Calculated properties

Ir3CoW4 (Pmm2, orthorhombic), neutral V_Co defect, Co-rich chemical potentials by DFT-r2SCAN -> defect formation enthalpy ΔH_f 2.53 eV
V4CaO9 (P4/n, tetragonal), neutral v_Ca defect, Ca-rich chemical potentials by r2SCAN+U -> defect formation enthalpy ΔH_f 7.78 eV
ordered Sn0.0625Si0.4375Ge0.5 (Amm2, orthorhombic), neutral V_Ge defect (site 3 of 4), 32-atom cell, chemical potentials of the pure elements by PET-MAD-S 1.6 (machine-learned potential) -> defect formation enthalpy ΔH_f 2.82 eV
Sc4FeRh3 (I4/mmm), neutral Rh vacancy (site 1 of 2), 32-atom cell, from the pure elements by PET-MAD-S 1.6 (machine-learned potential) -> defect formation enthalpy ΔH_f 2.76 eV
ordered Mg0.125Cd0.75Zn0.125S (P-42m, tetragonal), neutral V_S defect (next to 3 Cd and 1 Mg), 32-atom cell, chemical potentials of the pure elements by DFT-PBEsol -> defect formation enthalpy ΔH_f 2.78 eV
Ti3Nb3Ir2 (Pmm2), neutral Ir vacancy (site 1 of 2), 32-atom cell, from the pure elements by DFT-r2SCAN -> defect formation enthalpy ΔH_f 5.40 eV
Ta2O5 (Cmmm), neutral Ta vacancy, 28-atom cell, Ta-rich by MACE-MPA-0 (machine-learned potential) -> defect formation enthalpy ΔH_f 13.10 eV
CuRh (P4/nmm, tetragonal), neutral V_Cu defect, 32-atom simulation cell, Rh-rich chemical potentials by DFT-HSE06 (remark: doubtful: it includes the strain energy of another functional's geometry) -> defect formation enthalpy ΔH_f 1.48 eV
Ga2In5AsSb6 (P1, triclinic), neutral As_Ga defect (next to 4 Sb), 28-atom cell, chemical potentials of the pure elements by DFT-r2SCAN -> defect formation enthalpy ΔH_f 1.56 eV
Ta3TiMg3N8 (R-3m, rhombohedral), neutral Mg_i defect, 30-atom cell, chemical potentials of the pure elements by DFT-r2SCAN -> defect formation enthalpy ΔH_f -2.56 eV
Ca3AsP2 (P-62m, hexagonal), neutral V_P defect, 36-atom cell, chemical potentials of the pure elements by DFT-r2SCAN (remark: doubtful) -> defect formation enthalpy ΔH_f 2.30 eV
SrY2Si3O10 (P21/m), neutral Si vacancy, site 4f at 0.3 0.56 0.7, Si-rich by DFT-r2SCAN -> defect formation enthalpy ΔH_f 12.26 eV
ZrHf3O (P1, triclinic), neutral V_Zr defect (12-fold site), 30-atom cell, chemical potentials of the pure elements by DFT-r2SCAN -> defect formation enthalpy ΔH_f 3.22 eV
ordered In0.375Ga0.625P0.25Sb0.75 (Pmm2, orthorhombic), neutral Ga_Sb defect (site 3 of 6), 32-atom cell, chemical potentials of the pure elements by DFT (LDA) (remark: doubtful: it includes the strain energy of another functional's geometry) -> defect formation enthalpy ΔH_f 1.01 eV
Sc2Bi3SbTe9 (P1), neutral Te vacancy (site 6 of 9), 30-atom cell, from the pure elements by HSE06+D3(BJ) (remark: doubtful: it includes the strain energy of another functional's geometry) -> defect formation enthalpy ΔH_f 2.60 eV
In4Ga4SeTe7 (Pm), neutral In-on-Ga antisite (site 2 of 4), 32-atom cell, from the pure elements by r2SCAN+D3(BJ) -> defect formation enthalpy ΔH_f -0.07 eV